Computed values

Q: What does DFT-PBEsol give for the BaTa2O6 (11-20) surface [P-31m] (8.0 Å thin film)?
A: The surface ionization energy is 7.45 eV.